Calculated properties

NiTa$_{3}$N$_{2}$ (nickel tantalum nitride) (P$\bar{6}$m2) was studied in PBEsol, where its volume of the conventional unit cell equals 72.60 Å³ and its number of formula units Z equals 1.
YBaCuFeO$_{5}$ (P4mm) was studied in CHGNet 0.3.0 (machine-learned potential), where its cell volume equals 123.2 Å³, its number of atoms in the cell equals 9 and its volume per atom equals 13.69 Å³.
GaB$_{3}$As$_{2}$PSb (Cm) was studied in HSE06, where its volume of the unit cell equals 260.3 Å³ and its number of atoms in the cell equals 16.
InS (indium sulfide) (I4/mcm) was studied in PBE, where its volume of the unit cell equals 424.6 Å³ and its number of atoms in the cell equals 16.
Ca$_{3}$Al$_{2}$Se$_{6}$ (calcium aluminum selenide) (R3) was studied in r²SCAN+rVV10, where its cell volume (hexagonal axes, Z = 3) equals 914.8 Å³ and its volume per atom equals 27.72 Å³.
α-WP$_{2}$ was studied in PET-OMat-S (machine-learned potential), where its unit cell volume (Z = 4) equals 179.0 Å³.
Within MACE-MPA-0 (machine-learned potential), WIr3Ni4 (I4/mmm) is found to have a conventional cell volume (Z = 2) of 207.9 Å³.
ordered Ba$_{0.25}$Sr$_{0.75}$SnO$_{3}$ (Pmm2) was studied in PBEsol, where its unit cell volume (20 atoms) equals 270.6 Å³ and its volume per atom equals 13.53 Å³.
Within r²SCAN+rVV10, Mg$_{7}$Zn$_{2}$As$_{2}$Te$_{6}$ (P$\bar{4}$m2) is found to have a unit cell volume (17 atoms) of 497.4 Å³.
Within LDA, CoPt2Ni (P2/m) is found to have a unit cell volume (Z = 1) of 51.13 Å³.
YU$_{2}$C$_{3}$ (yttrium uranium carbide) (I4/mmm) was studied in r2SCAN, where its volume of the conventional unit cell (12 atoms) equals 191.2 Å³ and its volume per atom equals 15.93 Å³.
Mg3Nb2 (R-3m) was studied in SevenNet-l3i5 (machine-learned potential), where its unit cell volume (hexagonal axes, 15 atoms) equals 316.0 Å³.
Rh$_{5}$Al$_{3}$ intermetallic (Cmmm) was studied in CHGNet 0.3.0 (machine-learned potential), where its volume of the unit cell equals 222.8 Å³, its number of atoms in the cell equals 16 and its volume per atom equals 13.93 Å³.
Within r2SCAN, Zr$_{2}$Ni$_{9}$Ir intermetallic (P$\bar{4}$m2) is found to have a unit cell volume (Z = 1) of 149.2 Å³ and a volume per atom of 12.43 Å³.
Sr3TiSn2O9 (P-3m1) was studied in HSE06, where its unit cell volume equals 192.2 Å³, its number of atoms in the cell equals 15 and its volume per atom equals 12.81 Å³.
Within r2SCAN, BaCo$_{12}$B$_{6}$ (barium cobalt boride) (R$\bar{3}$m) is found to have a volume of the conventional unit cell (hexagonal axes, 57 atoms) of 583.7 Å³ and a volume per atom of 10.24 Å³.